Computed values

Mg2HgZnS4 [I-42m], N on S's site, in the growth that favours it most | r2SCAN with HSE06 band edges | defect formation energy at the valence band maximum (q = +3) 3.04 eV | defect formation energy at the valence band maximum (q = +2) 2.79 eV | defect formation energy at the valence band maximum (q = +1) 3.15 eV | defect formation energy at the valence band maximum (q = -1) 5.02 eV
CoMgMnPt [P42/mmc] | HSE12 | electronic density of states near the Fermi level (within about 0.4 eV) 0.313 states/eV per atom | spin polarisation of the electronic states near the Fermi level -33.57 % | maximum local spin moment 4.108 Bohr magnetons
S7Sc5 [P-1] | r2SCAN | heat of formation -2.20 eV atom⁻¹
Si3Ti3V2 [P63/mcm] | r2SCAN | EFG Vzz (Ti) -2.20 ×10²¹ V/m² | asymmetry parameter η of the Ti EFG tensor 0.70 | magnitude of CQ(Ti) 13.1 MHz | highest zero-field quadrupole resonance frequency of the Ti nuclei 2.67 MHz | EFG Vzz (V) -3.16 ×10²¹ V/m² | asymmetry parameter η of the V EFG tensor 0.00
CaScPd2As2 [P63/mmc] | r2SCAN | Bader volume averaged over Ca sites 14.0 Å³ | Bader volume averaged over Sc sites 10.6 Å³ | Bader volume averaged over Pd sites 21.5 Å³ | Bader volume averaged over As sites 23.6 Å³
C2H9BKN [P21/c], B vacancy | HSE06 | (1+/0) charge transition level above the VBM 3.10 eV | (1+/0) charge transition level below the CBM 1.92 eV | (0/1-) charge transition level above the VBM 3.98 eV | (0/1-) charge transition level below the CBM 1.04 eV
SeTe3 [C2/m] | r2SCAN+rVV10 | elastic stiffness C44 27.7 GPa | elastic stiffness C55 12.2 GPa | elastic stiffness C66 10.4 GPa | elastic stiffness C15 -0.7 GPa | elastic stiffness C25 19.3 GPa | elastic stiffness C35 16.5 GPa
GaY [Pm-3m] | r2SCAN | reflectance at 450 nm 65 % | reflectance at 550 nm 61 % | reflectance at 633 nm 62 % | reflectance at 650 nm 62 %
AlF6FrNi [Imma], at 300 K | r2SCAN+U | median free path of the heat carriers 3.4 nm | κ-weighted median phonon speed 1.9 km/s | τ_median of heat-conducting phonons 1.8 ps
AuBr6Tl [P-1] | r2SCAN+rVV10 | energy above hull (E_hull) 33 meV/atom | cohesive energy per atom 2.22 eV atom⁻¹ | theoretical density 5.74 g/cm^3 | formation energy with SOC -0.335 eV atom⁻¹
Rb2Np3O8(TeO3)2 [P-1] | r2SCAN+U | EFG Vzz (Rb) 2.06 ×10²¹ V/m² | asymmetry parameter η of the Rb EFG tensor 0.46 | magnitude of CQ(Rb) 6.64 MHz | highest zero-field quadrupole resonance frequency of the Rb nuclei 3.43 MHz | EFG Vzz (Te) -47.0 ×10²¹ V/m² | asymmetry parameter η of the Te EFG tensor 0.22
Cu3In9Se14 [P1] | r2SCAN | theoretical density 5.30 g/cm^3 | E_hull (compound itself excluded from the hull) 21 meV/atom | cohesive energy per atom 3.25 eV atom⁻¹
ordered ZnSn0.5Si0.5P2 [I-4] | a model fitted to full electron-phonon transport (PBEsol, on bands fitted to HSE06's, with spin-orbit coupling) | p-type PF_max (averaged over directions, model fitted to full electron-phonon matrix elements) 23 μW/(cm K²)
BaN10Si7 [Pc] | r2SCAN | calculated smallest direct gap 4.69 eV
zinc telluride [F-43m] | LDA | elastic stiffness constant C33 78.0 GPa | elastic stiffness constant C44 35.1 GPa | elastic stiffness constant C66 35.1 GPa [measured: C44 31.1 GPa (cubic, single crystal, 298 K)]
Ge3MoPt2 [Pmc21] | r2SCAN | ratio of absorption cross-section to particle volume for a small sphere suspended in water at wavelengths of 400 to 700 nm 9.1 μm²/μm³ | ratio of absorption cross-section to particle volume for a small sphere suspended in water at wavelengths of 700 to 1350 nm 3.6 μm²/μm³
Si13.6Hf12.5Al8.7O65.2 glass | r2SCAN+rVV10 (remark: a learned potential made the glass) | mass per unit volume 4.98 g/cm^3
AgAuGaMg [F-43m] | r2SCAN | elastic stiffness C11 103 GPa | elastic stiffness C12 91.3 GPa | elastic stiffness C44 47.5 GPa
Bi2GeSe4 [R-3m], at 1 GPa | GFN1-xTB (tight binding) | lowest zone-center optical phonon frequency (negative if imaginary) -183.9 cm-1
Al2CS [P-4m2] | r2SCAN | elastic stiffness C11 263 GPa | elastic stiffness C12 21.7 GPa | elastic stiffness C13 82.8 GPa | elastic stiffness C33 201 GPa | elastic stiffness C44 91.5 GPa | elastic stiffness C66 38.9 GPa
CaF6MoNa [P-31c] | HSE06 | calculated electronic band gap 4.57 eV
OSe2 [C2] | rev-vdW-DF2 | calculated direct band gap 1.265 eV
Ga2GeRh5 [Pbam] | r2SCAN | Ge 4s electron count per atom (filled states) 1.3 | EF-referenced center of mass of the occupied Ge 4s partial DOS -9.86 eV | Ge 4p electron count per atom (filled states) 2.6 | EF-referenced center of mass of the occupied Ge 4p partial DOS -4.49 eV
amorphous Sn63Ge27Zn10 oxide | r2SCAN+rVV10 (remark: a learned potential made the glass) | ε∞ 4.07 | εs 14.3
GaRuSr2 [R3m] | r2SCAN+rVV10 | NN Ru–Ga separation 2.46 Å | NN Sr–Ru separation 3.23 Å | NN Sr–Ga separation 3.24 Å
Co2FeMnPt4 [Pmm2] | PBEsol | electronic density of states near the Fermi level (within about 0.2 eV) 0.902 states/eV per atom | spin polarisation of the electronic states near the Fermi level -7.68 % | maximum local spin moment 3.520 Bohr magnetons
Cu2HgSSiTe3 [Cm] | r2SCAN+rVV10 | energy above hull (E_hull) 45 meV/atom | cohesive energy per atom 3.25 eV atom⁻¹ | theoretical density 6.34 g/cm^3 | formation energy with SOC -0.195 eV atom⁻¹
TiPd6Ag [P4/mmm] | r2SCAN | ratio of absorption cross-section to particle volume for a small sphere suspended in water at wavelengths of 400 to 700 nm 10 μm²/μm³ | ratio of absorption cross-section to particle volume for a small sphere suspended in water at wavelengths of 700 to 1350 nm 3.7 μm²/μm³
As3Cd4Rb [R-3m] | r2SCAN+rVV10 | heat of formation -0.33 eV atom⁻¹
S2Sc5 [C2/c] | r2SCAN | imaginary dielectric function ε2 (interband only) at 3 eV 7.0 | imaginary dielectric function ε2 (interband only) at 5 eV 6.1
O8TaTi2Y [C2/m] | r2SCAN | energy above hull (E_hull) 98 meV/atom | cohesive energy per atom 7.03 eV atom⁻¹ | theoretical density 5.73 g/cm^3 | formation energy with SOC -3.348 eV atom⁻¹
FeRu3Ta4 [I4/mmm] | r2SCAN | theoretical density 14.5 g/cm^3